{"formula": "trigonal Sb4SnTe7", "sg": "P-3m1", "xc": "r2SCAN+rVV10", "m_e* in the ab plane [m₀]": 0.19, "electron mass parallel to the c-axis [m₀]": 0.63}
{"formula": "orthorhombic Al9Pt3Sr2", "sg": "Cmcm", "xc": "DFT-r2SCAN", "density of states at the Fermi energy [per eV per atom]": 0.16}
{"formula": "tetragonal La4Pd4Sr", "sg": "I4/m", "xc": "DFT-r2SCAN", "ρλ product along the least favorable axis [×10⁻¹⁶ Ω m²]": 34.9}
{"formula": "vanthoffite MgNa6O16S4", "xc": "DFT-r2SCAN", "energy above the ground-state hull [meV/atom]": 0.0, "crystal binding energy relative to isolated atoms [eV/atom]": 4.44, "crystallographic density D_x [g/cc]": 2.73, "experimental value": "density 2.694 g/cm³ (vanthoffite)"}
{"formula": "alpha-KHF2", "sg": "I4/mcm", "xc": "DFT-r2SCAN", "theoretical E_g^dir [eV]": 8.05}
{"formula": "monoclinic AgAuBi2Rb4", "sg": "C2/m", "xc": "r2SCAN+rVV10", "principal EFG component V_zz at the Rb site [×10²¹ V/m²]": -1.73, "EFG asymmetry parameter η at the Rb site": 0.31, "absolute value of eQV_zz/h at the rubidium nucleus [MHz]": 5.57, "max. NQR freq. (Rb) [MHz]": 2.83, "principal EFG component V_zz at the Ag site [×10²¹ V/m²]": -18.5, "EFG asymmetry parameter η at the Ag site": 0.03}
{"formula": "monoclinic AsAuSi", "sg": "C2", "case": "free holes", "xc": "r2SCAN + SOC", "remark": "The undoped crystal's own electrons and holes change the coefficient by 10 μV/K or more up to 10¹⁸ per cm³ at 600 K and up to 10¹⁹ at 900 K, and the second set's often at heavier doping and lower temperature too. Those values hang on the gap, and on giving electrons and holes the same relaxation time. r2SCAN usually makes a gap too narrow. HSE06 gives these bands a gap of 0.78 eV", "maximum PF/τ at 300 K with a Seebeck coefficient of at least 100 μV/K in magnitude [×10¹⁰ W/(m K² s)]": 21}
{"formula": "tetragonal IrNb3Ru2", "sg": "P4/mmm", "xc": "PET-OMat-S (machine-learned potential)", "K_0 [GPa]": 228}
{"formula": "rhombohedral Ca2Pt3Sn", "sg": "R-3m", "case": "Ni on the Pt site, 1 out of 12", "xc": "DFT-r2SCAN", "electronic DOS in a window of about ±0.4 eV centered on the Fermi energy [states/eV per atom]": 0.437}
{"formula": "cubic C4Hf3Mg", "sg": "Pm-3m", "xc": "DFT-PBEsol", "remark": "without LO-TO splitting", "ω_max(Γ) [cm-1]": 564}
{"formula": "hexagonal C2Hf2Nb2SSe", "sg": "P-6m2", "case": "1/1 superlattice", "xc": "vdW-DF-cx", "electronic DOS in a window of about ±0.4 eV centered on the Fermi energy [states/eV per atom]": 0.370}
{"formula": "cubic Ti3W", "sg": "Fm-3m", "xc": "DFT-r2SCAN", "bare plasma frequency ω_pl [eV]": 6.08, "root mean square (RMS) electron velocity on the Fermi surface [×10⁵ m/s]": 4.10, "bulk resistivity × electron mean free path [×10⁻¹⁶ Ω m²]": 5.87, "transport spin polarisation [%]": 39}
{"formula": "In2SnTe", "sg": "I-42d", "case": "(101) surface, ending in half a plane of In over Te, from the bulk band edges", "xc": "r2SCAN+rVV10", "surface ionization potential [eV]": 4.8}
{"formula": "monoclinic Ga2Rh4Sr3", "sg": "C2/m", "xc": "DFT-r2SCAN", "volume-normalised absorption cross-section of a small spherical particle in water over 400–700 nm [μm²/μm³]": 17, "volume-normalised absorption cross-section of a small spherical particle in water over 700–1350 nm [μm²/μm³]": 5.7}
{"formula": "trigonal F6InSbV", "sg": "P3", "case": "(0001) in-plane biaxial strain of -1%", "xc": "HSE12s", "theoretical energy band gap [eV]": 3.0}
{"formula": "tetragonal AuPtZn", "sg": "I4mm", "xc": "DFT (LDA)", "cell volume per atom [Å³/atom]": 15}
{"formula": "D03 LaMg3(110)/tetragonal ZrO2(100)", "xc": "r2SCAN+rVV10", "minimum distance across the interface d_min [Å]": 2.12, "interface dipole [eV]": 1.20}
{"formula": "Pm-3m LaAlO3(110) on Pmc21 InGaN2(100) [wurtzite (11-20)]", "xc": "r2SCAN+rVV10", "work of separation [J m⁻²]": 1.75, "minimum distance across the interface d_min [Å]": 1.86, "interface dipole [eV]": -0.89}
{"formula": "tetragonal Cu2MgSiTe4", "sg": "I-42m", "xc": "DFT-r2SCAN", "magnetization M [Bohr magnetons per atom]": 0.0}
{"formula": "tetragonal Ge4Pt3Sr2Zn", "sg": "P-4m2", "xc": "HSE12", "electronic DOS in a window of about ±0.2 eV centered on the Fermi energy [states/eV per atom]": 0.292}
{"formula": "Zr2AlC", "sg": "R3m", "xc": "SevenNet-0 (machine-learned potential)", "formation energy from the elements [eV/atom]": -0.7}
{"formula": "rhombohedral C3N6Y2 (01-12) surface", "sg": "R-3c", "case": "outermost layer N, subsurface C, from the bulk band edges", "xc": "DFT-r2SCAN", "surface electron affinity (EA) [eV]": 2.1}
{"formula": "Ba4SI4", "sg": "C2/m", "xc": "r2SCAN+rVV10", "bare plasma frequency ω_pl [eV]": 2.21, "root mean square (RMS) electron velocity on the Fermi surface [×10⁵ m/s]": 3.85, "bulk resistivity × electron mean free path [×10⁻¹⁶ Ω m²]": 40.9, "plasma frequency along the direction where it is lowest [eV]": 1.28, "largest principal plasma frequency [eV]": 2.66, "ρλ along the most favorable axis [×10⁻¹⁶ Ω m²]": 28.8}
{"formula": "monoclinic CdCu2GeSe3Te", "sg": "Cm", "case": "vacant Cd site, defect formation energy minimized over growth conditions", "xc": "r2SCAN+rVV10 with HSE06 band edges", "formation energy for E_F in the middle of the band gap [eV]": 0.88}
{"formula": "monolayer PdS2 in contact with Co(0001)", "xc": "r2SCAN+rVV10", "remark": "the sheet didn't stay whole", "unrelaxed work of separation W_sep [J m⁻²]": 2.185, "interlayer spacing at the contact [Å]": 1.943, "WF of the contact [eV]": 5.116, "ΔE_vac on adding the sheet [eV]": 0.171}
{"formula": "monoclinic Ag2Ge3Ti3", "sg": "C2/m", "xc": "DFT-r2SCAN", "cell volume per atom [Å³/atom]": 16}
{"formula": "AcCoIrO6", "sg": "P312", "xc": "DFT-HSE06", "theoretical energy band gap [eV]": 1.6}
{"formula": "triclinic Cd5KTi", "sg": "P-1", "xc": "DFT-r2SCAN", "formation energy from the elements [eV/atom]": -0.1}
{"formula": "monoclinic CrMn2SSe3", "sg": "Cm", "xc": "DFT-r2SCAN", "mean onsite force constant of the manganese atoms [N/m]": 87, "mean onsite force constant of the chromium atoms [N/m]": 153, "mean onsite force constant of the selenium atoms [N/m]": 105, "mean onsite force constant of the sulfur atoms [N/m]": 116}
{"formula": "ZrPt4In", "sg": "Cmcm", "xc": "DFT-r2SCAN", "Zr-4d N(E_F) per eV per Zr atom": 0.34, "Pt-5d N(E_F) per eV per Pt atom": 0.15, "In-5s N(E_F) per eV per In atom": 0.027, "In-5p N(E_F) per eV per In atom": 0.32}
{"formula": "monoclinic K2PbSe4U", "sg": "P2/m", "xc": "r2SCAN+rVV10 shifted to the HSE06 gap", "n_∞": 2.38, "electronic contribution to the dielectric constant": 5.66, "refractive index at 589 nm": 2.55, "birefringence Δn at long wavelengths": 0.232, "refractive-index anisotropy at 589 nm": 0.327, "optical absorption edge at 1 μm⁻¹ (direct transitions only) [eV]": 2.47}
{"formula": "monoclinic Cu5S7Sn2 (20-1) surface", "sg": "C2", "case": "outermost layer Cu, subsurface S", "xc": "DFT-r2SCAN", "work function [eV]": 5.2}